Computed values

Q: What does r2SCAN give for Al₂SiO (R3̄m, #166)?
A: The unit cell volume (hexagonal axes, Z = 3) is 222.0 Å³.

Q: What does r2SCAN+D3(BJ) give for SnSb3Te6 (Cm)?
A: The unit cell volume (Z = 2) is 646.0 Å³.

Q: What does r2SCAN+rVV10 give for PbTaO4 (I-42d)?
A: The unit-cell volume (Z = 8) is 672.5 Å³ and the volume per atom is 14.01 Å³.

Task: estimate the r2SCAN+rVV10 result for ZrSn3 (Pm-3m).
Answer: volume of the unit cell 94.40 Å³ and number of formula units Z 1

Q: What does PET-OMat-S (machine-learned potential) give for Pt₂SiGe (Pmc2₁, #26)?
A: The cell volume V is 128.7 Å³ and the number of formula units Z is 2.

Task: estimate the revPBE+D3(BJ) result for ordered ZnSe₀.₂₅S₀.₇₅ (P4̄3m, #215).
Answer: volume of the unit cell 159.3 Å³, number of atoms in the cell 8 and volume per atom 19.91 Å³

Q: What does r2SCAN+rVV10 give for HgCdAsI (P2/m)?
A: The unit-cell volume is 264.0 Å³, the number of atoms in the cell is 8 and the volume per atom is 33.00 Å³.

Task: estimate the rev-vdW-DF2 result for SbVS₄ (P2/m, #10).
Answer: conventional cell volume 126.7 Å³ and number of atoms in the cell 6

Q: What does MACE-MPA-0 (machine-learned potential) give for NiCoMn₂Sb₂ (R3m, #160)?
A: The cell volume V (hexagonal axes) is 306.8 Å³ and the number of atoms in the cell is 18.

Task: estimate the PET-MAD-S 1.6 (machine-learned potential) result for SnSc₂Se₄ (Fd3̄m, #227).
Answer: unit cell volume (56 atoms) 1540 Å³ and volume per atom 27.50 Å³

Q: What does PBEsol give for ordered Mg₀.₂₅Cd₀.₅Zn₀.₂₅O (P3m1, #156)?
A: The unit cell volume is 111.6 Å³ and the number of atoms in the cell is 8.

Q: What does HSE06 give for ZnHg₂SSe₂ (Cm, #8)?
A: The cell volume V (12 atoms) is 311.5 Å³.

Q: What does rev-vdW-DF2 give for SnCdSeTe (P6₃mc, #186)?
A: The unit cell volume is 268.3 Å³ and the number of atoms in the cell is 8.

Q: What does PBEsol give for Pb₂HgCl₄ (C2/m, #12)?
A: The conventional cell volume (Z = 2) is 482.5 Å³.

Q: What does r2SCAN+rVV10 give for GaAs (I4/mmm, #139)?
A: The unit-cell volume is 157.1 Å³, the number of atoms in the cell is 8 and the volume per atom is 19.64 Å³.

Q: What does PET-OMAD-S (machine-learned potential) give for ZnCdTe₂ (P3m1, #156)?
A: The unit cell volume is 124.3 Å³ and the number of formula units Z is 1.

Q: What does MACE-MPA-0 (machine-learned potential) give for Hf2SeS (P-3m1)?
A: The volume of the conventional unit cell is 290.4 Å³, the number of formula units Z is 4 and the volume per atom is 18.15 Å³.

Task: estimate the r2SCAN+U result for Rb5GdMo4O16 (P2/m).
Answer: cell volume (26 atoms) 467.2 Å³

Q: What does MACE-MPA-0 (machine-learned potential) give for Al₄Zn₃LiCa₂ (P4̄m2, #115)?
A: The volume of the conventional unit cell (10 atoms) is 198.7 Å³.

Task: estimate the SevenNet-0 (machine-learned potential) result for Zn₄YBa₃ (P4/mmm, #123).
Answer: unit-cell volume 248.2 Å³, number of atoms in the cell 8 and volume per atom 31.02 Å³

Q: What does r2SCAN give for NiPdGe (P2₁/m, #11)?
A: The cell volume (Z = 2) is 80.97 Å³.

Task: estimate the PBEsol result for PdNiTi₂ (P4mm, #99).
Answer: cell volume 56.86 Å³, number of atoms in the cell 4 and volume per atom 14.22 Å³

Task: estimate the PBE0 result for RbScTi2O6 (P21/m).
Answer: cell volume 304.2 Å³ and number of formula units Z 2

Task: estimate the CHGNet 0.3.0 (machine-learned potential) result for Cu₃Ni (R3̄m, #166).
Answer: unit cell volume (hexagonal axes) 138.2 Å³ and number of formula units Z 3

Q: What does PBEsol give for monoclinic KO3Cl (P21/m)?
A: The cell volume V (10 atoms) is 172.5 Å³ and the volume per atom is 17.25 Å³.

Q: What does PBEsol give for AuAgLaSi₂ (F222, #22)?
A: The conventional cell volume is 380.3 Å³ and the number of formula units Z is 4.

Q: What does GFN1-xTB (tight binding) give for Ga₅P₄As (Imm2, #44)?
A: The conventional cell volume is 455.2 Å³, the number of formula units Z is 2 and the volume per atom is 22.76 Å³.

Q: What does PBEsol give for ZrCo2In (Fm-3m)?
A: The cell volume V is 236.7 Å³, the number of atoms in the cell is 16 and the volume per atom is 14.80 Å³.

Q: What does r2SCAN+D3(BJ)-ATM give for ZnMg₃O₄ (Pm, #6)?
A: The unit cell volume is 93.64 Å³, the number of formula units Z is 1 and the volume per atom is 11.70 Å³.

Task: estimate the r2SCAN result for SnTaHf₆ (Pm3̄, #200).
Answer: cell volume V 172.1 Å³ and number of atoms in the cell 8

Q: What does SevenNet-0 (machine-learned potential) give for VCuKN₂ (P4̄m2, #115)?
A: The unit-cell volume (Z = 1) is 76.22 Å³.

Q: What does r2SCAN give for OsBa₂C₂ (Pnma, #62)?
A: The cell volume V is 465.8 Å³ and the number of atoms in the cell is 20.